First-principles data

r²SCAN+rVV10 run on Ba4CuRuZn2 in P-6m2, no. 187 finished: average Bader volume of Ba = 46.5 Å^3, average Bader volume of Ru = 30.5 Å^3, average Bader volume of Cu = 24.8 Å^3, average Bader volume of Zn = 23.1 Å^3
r²SCAN+U run on CaMoO6Y2 in P1, no. 1 finished: average Bader volume of Ca = 11.6 Å^3, average Bader volume of Y = 12.9 Å^3, average Bader volume of Mo = 11.1 Å^3, average Bader volume of O = 14.7 Å^3
DFT (r2SCAN) run on La4O9Sr3 in R3, no. 146 finished: average Bader volume of Sr = 18.8 Å^3, average Bader volume of La = 19.7 Å^3, average Bader volume of O = 18.1 Å^3
r²SCAN+rVV10 run on CdCl3H4N in Pnma, no. 62 finished: average Bader volume of N = 14.7 Å^3, average Bader volume of H = 2.8 Å^3, average Bader volume of Cd = 16.1 Å^3, average Bader volume of Cl = 29.6 Å^3
DFT (r2SCAN) run on Cu3S2Tl in C2/m, no. 12 finished: average Bader volume of Tl = 28.6 Å^3, average Bader volume of Cu = 12.2 Å^3, average Bader volume of S = 21.3 Å^3
DFT (r2SCAN) run on CGaY3 in Imma, no. 74 finished: average Bader volume of Y = 17.3 Å^3, average Bader volume of Ga = 42.3 Å^3, average Bader volume of C = 19.6 Å^3
DFT (r2SCAN) run on Au3N3Ti4Zr2 in C2/c, no. 15 finished: average Bader volume of Zr = 13.5 Å^3, average Bader volume of Ti = 9.4 Å^3, average Bader volume of Au = 23.5 Å^3, average Bader volume of N = 12.0 Å^3
r²SCAN+rVV10 run on Pd3Te4V in R3m, no. 160 finished: average Bader volume of Pd = 22.3 Å^3, average Bader volume of V = 11.6 Å^3, average Bader volume of Te = 33.4 Å^3